Computed values

| compound | method | remark | Schottky barrier to the conduction band [eV] | Schottky barrier to the valence band [eV] |
|---|---|---|---|---|
| LaGa2(10-12) (P6/mmm)/NdSe2(100) (P2_1/c) | r²SCAN+rVV10 with HSE06 band edges | this method failed a lab check: a barrier's change between two metals on one substrate; 4f levels left out | -0.08 | 0.52 |